Calculations on scandium monosilicide in Pnma with r²SCAN yield a unit cell volume (8 atoms) of 144.5 Å³. Calculations on CuPt-ordered AlGaAs$_{2}$ with PET-OMat-S (machine-learned potential) yield a unit cell volume (hexagonal axes) of 284.1 Å³ and a number of formula units Z of 3. Calculations on POF in Pna2$_{1}$ with rVV10 (remark: doubtful: two programs disagree under rVV10) yield a unit-cell volume of 197.1 Å³, a number of formula units Z of 4 and a volume per atom of 16.43 Å³. Calculations on iron in I4/mmm with GGA-PBEsol yield a volume of the unit cell (2 atoms) of 20.68 Å³. Calculations on Ti$_{6}$C$_{3}$O$_{2}$ in C2/m with GGA-PBEsol yield a unit cell volume (22 atoms) of 231.9 Å³. With GGA-PBE, we obtain for disodium octaborate in P2$_{1}$/c a volume of the unit cell of 1035 Å³ and a number of formula units Z of 4. With GGA-PBE, we obtain for ordered RbCl$_{0.75}$Br$_{0.25}$ in Pmmm a unit cell volume of 267.2 Å³ and a number of atoms in the cell of 8. With r²SCAN+rVV10, we obtain for Rb2TaSCl5 in I4mm a unit cell volume of 492.1 Å³, a number of formula units Z of 2 and a volume per atom of 27.34 Å³. Calculations on Ca2ZnO3 in P-6m2 with optB86b-vdW yield a volume of the conventional unit cell of 178.5 Å³ and a number of atoms in the cell of 12. Calculations on ordered Al$_{0.375}$In$_{0.625}$ in Amm2 with HISS yield a unit cell volume (16 atoms) of 366.1 Å³. With optB88-vdW, we obtain for Ca2SnTe3 in P-3m1 a unit-cell volume of 198.9 Å³ and a number of atoms in the cell of 6. With PET-OMat-S (machine-learned potential), we obtain for Au$_{2}$P$_{3}$TeI$_{2}$ in Pm a unit cell volume (8 atoms) of 217.0 Å³ and a volume per atom of 27.12 Å³.